DFT results

crystal & space group & theory & distance to the convex hull [meV atom⁻¹] & density [g/cm³] & formation energy per atom including spin-orbit coupling [eV per atom] \\
\hline
FrS$_4$Tl & P1, #1 & r2SCAN+rVV10 & 37 & 5.02 & -0.488 \\